Computed values

Task: estimate the G0W0 from r2SCAN, with the vacuum from r2SCAN result for the (101̄1) Ba2 O8 P2 Zn1 surface in #164 (remark: the crystal distorts in a learned potential).
Answer: surface ionisation energy by G0W0 at the most stable face 7.18 eV and surface electron affinity by G0W0 at the most stable face -0.35 eV

Q: What does band alignment in G0W0 (on r2SCAN's bands) give for the (100) O4 Si1 Ti1 surface in #216 (remark: from the mean of two faces 0.4 eV apart)?
A: The surface ionisation energy by G0W0 at the most stable face is 9.57 eV and the surface electron affinity by G0W0 at the most stable face is 2.08 eV.